Computed values

orthorhombic Pb(N3)Br [Pnma, orthorhombic] by DFT-r2SCAN → shear modulus 15.8 GPa, Young's modulus 39.8 GPa, Poisson ratio 0.26, density 5.73 g/cm³, hydrostatic bulk modulus 26.6 GPa, universal anisotropy index 1.3